With r2SCAN+rVV10, we obtain for HfInTe2 (R3m, rhombohedral) a cell volume (hexagonal axes, 12 atoms) of 350.2 Å³ and a volume per atom of 29.18 Å³. With DFT (r2SCAN), we obtain for Cu4Tb3Ge4 (Immm, orthorhombic) a unit-cell volume of 385.7 Å³ and a number of atoms in the cell of 22. With r2SCAN+rVV10, we obtain for AuSeCl7 (P21/c, monoclinic) a volume of the unit cell (36 atoms) of 956.9 Å³ and a volume per atom of 26.58 Å³. With hybrid DFT (HSE06), we obtain for ZnCdK2F6 (Fm-3m, cubic) a unit-cell volume of 615.2 Å³ and a number of atoms in the cell of 40. Calculations on Pb2GeSn (P3m1, trigonal) with hybrid DFT (HSE06) yield a conventional cell volume of 280.3 Å³ and a number of formula units Z of 2. With vdW-DF2, we obtain for ZnHg3CdTe5 (R3m, rhombohedral) a unit cell volume (hexagonal axes) of 1168 Å³ and a number of atoms in the cell of 30. Calculations on Nb2Sr6O11 (P1, triclinic) with DFT (r2SCAN) yield a unit cell volume (38 atoms) of 585.6 Å³. With DFT (r2SCAN), we obtain for Mg23Sc4 (F-43m, cubic) a unit cell volume (Z = 4) of 2484 Å³ and a volume per atom of 23.00 Å³. Calculations on Mg14ZnVO16 (P4/mmm) with r2SCAN+U yield a conventional cell volume of 300.2 Å³ and a number of atoms in the cell of 32. Calculations on MoRb4S4 (P-43m, cubic) with PET-OMat-S (machine-learned potential) yield a cell volume (9 atoms) of 309.8 Å³ and a volume per atom of 34.43 Å³. Calculations on PON (Cc) with DFT (r2SCAN) yield a unit cell volume of 150.6 Å³, a number of formula units Z of 4 and a volume per atom of 12.55 Å³. Calculations on Co2GeAs (P21/c, monoclinic) with DFT (r2SCAN) yield a unit cell volume of 207.0 Å³ and a number of formula units Z of 4. With MS-B86bl, we obtain for Au2Cd3 (P-3m1) a unit cell volume of 105.6 Å³ and a number of formula units Z of 1. With SOGGA, we obtain for PtHfS2 (R-3m, rhombohedral) a cell volume (hexagonal axes) of 223.2 Å³, a number of atoms in the cell of 12 and a volume per atom of 18.60 Å³. With DFT (r2SCAN), we obtain for Hg2MgY (Fm-3m, cubic) a unit-cell volume of 362.4 Å³ and a number of formula units Z of 4. With DFT (LDA), we obtain for AlLu2YN (P4/mmm, tetragonal) a cell volume V (Z = 1) of 96.70 Å³.